First-principles data

Calculations on orthorhombic chromium diantimonide (Pnnm) with revPBE+D3 (remark: D3 may have made this false) yield a spin magnetic moment of Cr of 2.49 Bohr magnetons. Measurements on it find an ordered moment of 1.94 μB (marcasite/loellingite type, for Cr, 4 K, neutron diffraction).